We ran r²SCAN on Zr4N3 (C2/m) and found that its energy given off on taking up solid Mg is 0.00 eV per Mg atom and its mass that the first step takes up as Mg is 0.0 %.